Calculated properties

Q: What does HSE06+D3 give for a two-dimensional structure of monoclinic PtSnO₄ (space group C2/m) (layer count 1)?
A: The calculated Eg is 3.79 eV.

Q: What does HSE06 hybrid DFT give for a random alloy of Lu0.375Bi0.625VO4 (space group I41/amd)?
A: The calculated Eg is 4.10 eV.

Q: What does HSE06 hybrid DFT give for Ba2RuPbS6 (space group P4/mmm) (at 4 GPa)?
A: The calculated Eg is 0.00 eV.

Q: What does HSE06 hybrid DFT give for wurtzite CdSe (space group P63mc)?
A: The calculated Eg is 1.58 eV.
As measured, it has a band gap of 1.7 eV (bulk).

Q: What does r2SCAN meta-GGA give for Ni2In3Sb (space group Fmm2)?
A: The calculated Eg is 0.00 eV.

Task: estimate the HSE06 hybrid DFT result for triclinic Cu₂BaP₂S₆ (space group P1̄).
Answer: calculated Eg 2.96 eV

Task: estimate the PBEsol+SOC result for trigonal Co₅Si (space group P3̄m1).
Answer: calculated Eg 0.00 eV

Task: estimate the evGW0@r²SCAN result for tetragonal ordered Sn₀.₂₅Si₀.₇₅ (space group P4̄m2) (uniaxially strained by +1.5% along [100]).
Answer: calculated Eg 0.79 eV